First-principles data

melilite-type CoBa2Si2O7, Ni substitutional on Co (Ni(Co)), 1 in 4 by r2SCAN (remark: doubtful: the run may have ended in a false, metastable or unconverged electronic or spin state) → mean distance from the doped site to its 4 nearest neighbours 1.960 Å